Simulation summary

Formula & Symmetry & Method & Result \\
\hline
La5Fe4Ni2Zn11 & Cmmm & DFT-PBE & unit cell volume (Z = 2) 824.6 Å³ \\
Heusler TaRu2Al & Fm-3m & PET-OMat-S (machine-learned potential) & unit cell volume (16 atoms) 236.5 Å³; volume per atom 14.78 Å³ \\
CsH & P6₃/mmc & DFT-PBEsol & volume of the conventional unit cell (4 atoms) 118.0 Å³ \\
Cs₈O(N₃)₃(SeO₄)F & P1 & r2SCAN+rVV10 & unit cell volume 562.6 Å³; number of atoms in the cell 24 \\
simple cubic Bi & Pm3̄m & rSCAN & cell volume V (1 atom) 34.70 Å³; volume per atom 34.70 Å³ \\
PdAu₂Cd₂ & I4/mmm & DFT (r2SCAN) & unit cell volume 178.0 Å³; number of formula units Z 2 \\
KAg₃Te₂ & P3̄m1 & HSEsol & volume of the unit cell (6 atoms) 203.1 Å³ \\
wurtzite LiBr & - & DFT (r2SCAN) & unit cell volume (Z = 2) 100.1 Å³ \\
CaIn₂Sb & P4/mmm & hybrid DFT (HSE06) & volume of the unit cell 109.2 Å³; number of formula units Z 1 \\
Rb₃Ag₃Sb₂ & R3̄m & rev-vdW-DF2 & volume of the unit cell (hexagonal axes) 813.7 Å³; number of atoms in the cell 24; volume per atom 33.90 Å³ \\
Na₂ZnIn₃ & Cm & DFT (r2SCAN) & volume of the unit cell 303.8 Å³; number of atoms in the cell 12 \\
Hf₃Si₃N₈ & Pm & DFT-PBE & volume of the unit cell (Z = 1) 188.5 Å³ \\
ScHfZrZn₃ & I4/mmm & HSE12s & unit cell volume (Z = 4) 445.5 Å³ \\
ScCoC₂ & P4/nmm & DFT (r2SCAN) & unit-cell volume (8 atoms) 79.96 Å³ \\
chalcopyrite CuGaS₂ & - & DFT (r2SCAN) & volume of the conventional unit cell 297.5 Å³; number of formula units Z 4; volume per atom 18.59 Å³ \\
Ti₁₂Zn₂TlSn & P6̄m2 & DFT-PBEsol & unit cell volume (Z = 1) 266.5 Å³ \\